Simulation summary

| Compound | Space group | Theory | Volume of the unit cell (Z = 1) [Å³] |
|---|---|---|---|
| Hf2TiAg | P4/mmm | r2SCAN-L | 78.45 |